SnTh₅O₁₂ (space group Pca2₁), (010) surface by r2SCAN -> surface energy 1.83 J/m²
TaBrCl₄ (space group P1̄) by r2SCAN+rVV10 -> nearest neighbours (Ta–Cl) 2.26 Å, nearest neighbours (Ta–Br) 2.70 Å
Cs₆H₅Br (space group C2/m) by HSE06 -> theoretical least direct gap 3.82 eV, theoretical band gap with spin-orbit coupling 3.82 eV
Sr6Ag2N (space group P21/c) by r2SCAN -> theoretical band gap 0.00 eV
CoMoTi₂ (space group Fm3̄m) by r2SCAN -> magnetisation 0.035 T, spin polarisation at Fermi level -38 %
Au₃RhTi₄ (space group I4/mmm) by PBEsol -> lowest optical phonon at the zone centre (negative if imaginary) 57.76 cm⁻¹
Al₂SrAs₂O₇ (space group R32) by r2SCAN (remark: signs depend on the cell's orientation) -> electrons' part of the Pockels coefficient (r11) -0.69 pm/V, electrons' part of the Pockels coefficient (r41) 0.00 pm/V
filled skutterudite Fe₄CeP₁₂ by r2SCAN -> bulk modulus 169 GPa; vs experimental value: bulk modulus 162 GPa (filled skutterudite, high-pressure X-ray diffraction)
Al₂Os₂LaB (space group P4/mmm) by r2SCAN -> bulk modulus 157 GPa
Al₃FeLa₃Si₂ (space group P6̄2m) by r2SCAN with spin–orbit coupling -> magnetic anisotropy constant -0.55 MJ/m³, magnetic anisotropy energy -0.68 meV per magnetic atom
BeCd₃Te₄ (space group P4̄3m) by r2SCAN+rVV10 and r2SCAN (remark: signs depend on the cell's orientation) -> piezoelectric stress coefficient (e14) 0.05 C/m²
Fe₂Ti₃SnP₆O₂₄ (space group P1) by r2SCAN+U -> electrons per atom (filled shells, Fe 3d) 6.1, band centre from the valence band top (filled shells, Fe 3d) -4.83 eV, electrons per atom (filled shells, Ti 3d) 2.0, band centre from the valence band top (filled shells, Ti 3d) -4.67 eV, electrons per atom (filled shells, Sn 5s) 0.6, band centre from the valence band top (filled shells, Sn 5s) -11.14 eV
AlScNiS₄ (space group Pnma), no spin by r2SCAN+rVV10 -> formation energy -1.26 eV per atom
Ba2Si (space group Pnma), Y on Ba's site, site 4c at 0.15 0.25 0.58, in the growth that favours it most by r2SCAN with HSE06 band edges (remark: further charges may be stable) -> formation energy with Fermi level at valence band top (charge +1) -0.16 eV, formation energy with Fermi level at valence band top (charge 0) 0.14 eV
SrGeOS₂ (space group P2₁2₁2₁) by r2SCAN -> volume 23.2 Å³ per atom
Sr₇H₁₂Cl₂ (space group P6̄), hole-type charge carriers by r2SCAN with spin–orbit coupling -> Seebeck coefficient at 300 K (doping 1e+18 per cm³) 726 μV/K, Seebeck coefficient at 300 K (doping 1e+19 per cm³) 527 μV/K, Seebeck coefficient at 300 K (doping 1e+20 per cm³) 331 μV/K, Seebeck coefficient at 300 K (doping 1e+21 per cm³) 141 μV/K
Ag₂TeBr₆ (space group P2₁/c) by r2SCAN+rVV10 -> magnetic moment 0.00 μB per atom
VCrPt6 (space group P4/mmm) by r2SCAN -> elastic constant (C11) 360 GPa, elastic constant (C12) 194 GPa, elastic constant (C13) 190 GPa, elastic constant (C33) 359 GPa, elastic constant (C44) 124 GPa, elastic constant (C66) 135 GPa
CsRb3N6I2 (space group P4) by PBEsol (remark: doubtful) -> hole mass (harmonic mean over directions) 1.295 m_e
NbTi₂Ge₆ (space group C222) by r2SCAN-L -> formation energy -0.31 eV per atom
Al₂Sr₃P₄ (space group C2/c) by AMSET without the carriers' screening of phonons (r2SCAN's bands fitted to HSE06's, with spin-orbit coupling) -> mobility of holes at 600 K by AMSET 17 cm²/(V s), peak power factor with holes at 600 K by AMSET 4.0 μW/(cm K²), Seebeck coefficient with 10¹⁹ holes per cm³ at 600 K by AMSET 313 μV/K, peak figure of merit with holes at 600 K for an assumed lattice 0.21, mobility of holes at 600 K by AMSET along the second-best axis 9 cm²/(V s), rate at which polar phonons scatter holes in the pure crystal at 600 K 183.9 per ps
BaLaCuTe3 (space group Cmcm) by r2SCAN+rVV10 -> quadrupole coupling size (La) 6.40 MHz, highest NQR line (La) 1.25 MHz, field gradient Vzz (Cu) -1.02 ×10²¹ V/m², field gradient's asymmetry (Cu) 0.21, quadrupole coupling size (Cu) 5.44 MHz, highest NQR line (Cu) 2.74 MHz
HgCsF₄ (space group C2/c) by HSE06 -> theoretical least direct gap 2.36 eV, theoretical band gap with spin-orbit coupling 2.30 eV
LuHS (space group P-6m2) by r2SCAN -> band centre from the valence band top (filled shells, S 3p) -3.25 eV